tetragonal GeNbTi in P4/nmm, Sc-on-Ti substitution, 1 in 8 by GGA-PBEsol → electronic density of states near the Fermi level (within about 0.4 eV) 0.679 states/eV per atom
Cu2Ag in Cmcm by GGA-PBEsol → frequency of the lowest Γ-point optical mode (negative values denote imaginary frequencies) 68.93 cm⁻¹, EPC constant λ 0.180, electronic mean free path ℓ at 300 K 29.15 nm